Computed values

When Nb3Co3SnGeSi2 (Pm) is calculated with DFT (r2SCAN), the unit cell volume is 154.7 Å³ and the number of atoms in the cell is 10.

When ScOsC₂ (Cmcm, orthorhombic) is calculated with DFT (r2SCAN), the unit cell volume (Z = 4) is 191.0 Å³.

We ran DFT-PBEsol on Zn₂HfSiO₆ (R3, rhombohedral) and found that its unit cell volume (hexagonal axes, 60 atoms) is 605.8 Å³ and its volume per atom is 10.10 Å³.

When Fe₂CoNi (R3m, rhombohedral) is calculated with MACE-MPA-0 (machine-learned potential), the unit cell volume (hexagonal axes) is 138.6 Å³ and the number of atoms in the cell is 12.